DFT results

With DFT-LDA, we obtain for UO2 (space group Fm-3m) a magnetic moment of 2.00 μB/formula unit.